Calculations on InGaAs2(112) [zincblende (110)] grown on aluminum arsenide (110) with r²SCAN+rVV10 (remark: not checked against measurements) yield a valence offset (film less substrate) of 0.65 eV and a conduction offset (film less substrate) of -0.79 eV.
With DFT (r2SCAN), we obtain for the (100) surface of EuPdCd (Pnma) (ending in Eu over Cd) a surface energy of 0.92 J/m².